DFT results

crystal	space group	functional	thermal pressure coefficient at room temperature (r2SCAN) [MPa/K]
BeSiO3	Aem2, #39	DFT (r2SCAN)	0.86
rocksalt LaSb	Fm-3m, #225	r2SCAN+rVV10	1.59
KC4N3	R-3c	DFT (r2SCAN)	1.51